First-principles data

When HfMnNi₆ (P6₃/mmc, no. 194) is calculated with DFT (r2SCAN), the convex hull distance ΔE_hull is 58 meV atom⁻¹, the atomization energy per atom is 4.98 eV per atom, the Fermi-level density of states is 0.67 per eV per atom, the γ_bare is 12.64 mJ/(mol K²), the volumetric mass density is 10.19 g/cc and the formation energy with SOC is -0.296 eV per atom. We ran DFT (r2SCAN) on Ca₃Ni₄In₄ (I4̄3m, no. 217) and found that its convex hull distance ΔE_hull is 15 meV atom⁻¹, its atomization energy per atom is 3.49 eV per atom, its Fermi-level density of states is 0.47 per eV per atom, its γ_bare is 12.1 mJ/(mol K²) and its volumetric mass density is 5.84 g/cc.